Calculated properties

crystal	symmetry	functional	elastic stiffness C46 [GPa]
LaZnFeSnO6	Pc	r2SCAN+U and HSE06	-6.8